First-principles data

Crystal & Space group & Method & Remark & Result \\
\hline
cubic F$_{6}$FeK$_{2}$ & Fm-3m & PBE & - & formation energy per atom -2.46 eV atom⁻¹ \\
L12 Al$_{3}$Lu & Pm-3m & PBEsol & doubtful & average Fermi velocity 7.491 10⁵ m/s \\